Simulation summary

CaAg2GaF8 [P2/m] by r2SCAN + SOC -> orbital moments (spins along b, Ag) 0.040 μB, orbital moments (spins along [0.56 0 1], Ag) 0.047 μB